compound	space group	functional	result
Ca2Mg3Ga4	Cmce	DFT (r2SCAN)	density of states at the Fermi level 0.37 per eV per atom
NdNiGe₂	Cmcm	DFT (r2SCAN)	real part ε_1 of the complex permittivity for 633 nm light 2.3; imaginary part of the dielectric constant at a wavelength of 633 nm 17